Simulation summary

We ran r2SCAN on V5Ru2Ir (space group I4/mmm) and found that its density of states at the Fermi energy including spin-orbit interaction is 0.91 per eV per atom and its binding energy per atom relative to free atoms (SOC included) is 5.62 eV/atom.

We ran r2SCAN on CuAu5Al4 (space group Immm) and found that its density of states at the Fermi energy including spin-orbit interaction is 0.23 per eV per atom.

We ran r2SCAN+rVV10 on Ge3 Ir1 Te4 Y8 (space group R-3m) and found that its density of states at the Fermi energy including spin-orbit interaction is 0.42 per eV per atom.

We ran r2SCAN on Ba1 Ga1 Sn3 (space group I4mm) and found that its density of states at the Fermi energy including spin-orbit interaction is 0.37 per eV per atom.

When Nb1 Ru6 Ta5 (space group Immm) is calculated with r2SCAN, the density of states at the Fermi energy including spin-orbit interaction is 0.64 per eV per atom and the binding energy per atom relative to free atoms (SOC included) is 7.13 eV/atom.

We ran r2SCAN on Ir1 Li5 O5 (space group C2/m) and found that its density of states at the Fermi energy including spin-orbit interaction is 0.11 per eV per atom and its binding energy per atom relative to free atoms (SOC included) is 4.32 eV/atom.

We ran r2SCAN on Ac1 In1 Mg1 Zn2 (space group I-4m2) and found that its density of states at the Fermi energy including spin-orbit interaction is 0.48 per eV per atom.

We ran r2SCAN on Ag6AuBi (space group P-6m2) and found that its density of states at the Fermi energy including spin-orbit interaction is 0.23 per eV per atom.

We ran r2SCAN on Eu3ReO6(BO3) (space group P63) and found that its density of states at the Fermi energy including spin-orbit interaction is 0.88 per eV per atom.

We ran r2SCAN+rVV10 on Ta2RhS6 (space group C2/m) and found that its density of states at the Fermi energy including spin-orbit interaction is 0.22 per eV per atom and its binding energy per atom relative to free atoms (SOC included) is 5.38 eV/atom.

When La2Co2SnGeC (space group Cm) is calculated with r2SCAN, the density of states at the Fermi energy including spin-orbit interaction is 0.56 per eV per atom.

When As1 Cu3 Te4 (space group I-42m) is calculated with r2SCAN+rVV10, the density of states at the Fermi energy including spin-orbit interaction is 0.26 per eV per atom.

When Dy5 Ni2 Sb1 (space group I4/mcm) is calculated with r2SCAN, the density of states at the Fermi energy including spin-orbit interaction is 0.77 per eV per atom.

We ran r2SCAN on Ir6 Mn1 Mo1 (space group P4/mmm) and found that its density of states at the Fermi energy including spin-orbit interaction is 0.63 per eV per atom.

When Ag1 Sb3 (space group R-3m) is calculated with r2SCAN+rVV10, the density of states at the Fermi energy including spin-orbit interaction is 0.47 per eV per atom.

When Au3 Sb1 Sn1 (space group P2_1/m) is calculated with r2SCAN+rVV10, the density of states at the Fermi energy including spin-orbit interaction is 0.29 per eV per atom.

We ran r2SCAN on Au2 Mg1 Sr6 (space group Immm) and found that its density of states at the Fermi energy including spin-orbit interaction is 0.81 per eV per atom.

When Mo2 Nb1 Ta1 (space group P4/mmm) is calculated with r2SCAN, the density of states at the Fermi energy including spin-orbit interaction is 0.54 per eV per atom.

When Ag4 Te1 (space group I4/m) is calculated with r2SCAN, the density of states at the Fermi energy including spin-orbit interaction is 0.14 per eV per atom.

When Ga1 Hf1 Nb1 (space group P4/nmm) is calculated with r2SCAN, the density of states at the Fermi energy including spin-orbit interaction is 0.73 per eV per atom.